BaGeS₃ (space group No. 12) by r2SCAN+rVV10 → shear modulus 14.8 GPa, Young's modulus 39.1 GPa, Poisson ratio 0.32, density 3.94 g/cm³, hydrostatic bulk modulus 33.3 GPa, universal anisotropy index 2.0 [expt.: BaGeS3 (orthorhombic): density = 3.8 g/cm³]
BaEuCu₂Sb₂ (space group No. 164) by r2SCAN+rVV10 → states at Fermi level with spin-orbit coupling 0.32 per eV per atom